{"formula": "CuLuS3Sr", "sg": "No. 63", "xc": "r2SCAN", "formation enthalpy [eV per atom]": -1.93}
{"formula": "Al7Ca3Pt4", "sg": "No. 12", "xc": "r2SCAN", "density of states at the Fermi level with spin-orbit coupling [per eV per atom]": 0.35, "SOC-corrected cohesive energy [eV per atom]": 4.63}
{"formula": "GaF3", "sg": "R-3c", "case": "Mg on Ga's site", "xc": "r²SCAN with HSE06 band edges", "remark": "further charges may be stable", "acceptor ionization energy (0/1-) [eV]": 3.03, "charge-state transition level (0/1-) under the CBM [eV]": 4.72}
{"formula": "IrLa4Mg (100) surface", "sg": "No. 216", "case": "top layer a half layer of Mg, then La", "xc": "r2SCAN", "work function φ [eV]": 2.96}
{"formula": "IrY4Zn3", "sg": "No. 123", "xc": "r2SCAN", "stiffness coefficient c11 [GPa]": 119, "stiffness coefficient c12 [GPa]": 64.1, "stiffness coefficient c13 [GPa]": 57.7, "stiffness coefficient c33 [GPa]": 105, "stiffness coefficient c44 [GPa]": 49.7, "stiffness coefficient c66 [GPa]": 49.5}
{"formula": "NNb2Zr", "sg": "No. 129", "xc": "HSE06", "DOS within ~0.4 eV of E_F [states/eV per atom]": 0.569}
{"formula": "Cu4Ir5Ni", "sg": "No. 156", "xc": "SevenNet-0 (machine-learned potential)", "bulk modulus B_0 [GPa]": 225}
{"formula": "Nb2PdS4Se2", "sg": "No. 12", "case": "+1% uniaxial strain parallel to [010]", "xc": "r²SCAN+D3(BJ)", "volume [Å3/atom]": 20.2}
{"formula": "α-Ta2C", "sg": "P-3m1", "xc": "r2SCAN", "pressure dependence ∂ν_i/∂P of the highest-frequency vibration [cm-1/GPa]": 3.0, "Grüneisen parameter γ_i of the highest-wavenumber mode": 1.25, "minimum of −∂ln ω_i/∂ln V over modes with ω_i ≥ 50 cm-1": 1.25, "bulk modulus (K) [GPa]": 273}
{"formula": "Ba2MgUO6", "sg": "Fm-3m", "case": "(100) surface, ending in half a plane of Ba2O2 over MgUO4", "xc": "r2SCAN", "surface formation energy [J m⁻²]": 1.08}
{"formula": "Sc2S3", "sg": "R-3m", "xc": "r²SCAN+rVV10", "E_above_hull [meV/atom]": 90, "cohesive energy of the solid [eV per atom]": 5.66, "crystallographic density D_x [g/cm³]": 2.75, "measured": "Sc2S3 (Fddd): cohesive energy 5.71 eV per atom (heats of formation), density 2.897 g/cm³ (pycnometry)"}
{"formula": "Ag4Y5Zn", "sg": "No. 123", "xc": "r2SCAN", "plasma energy ħω_p [eV]": 4.17, "rms Fermi velocity ⟨v_F²⟩^(1/2) [×10⁵ m/s]": 5.16, "electrical resistivity times electron MFP [×10⁻¹⁶ Ω m²]": 15.2, "lowest Drude plasma frequency [eV]": 3.70, "maximum plasma frequency [eV]": 4.38, "best-axis ρλ [×10⁻¹⁶ Ω m²]": 13.5}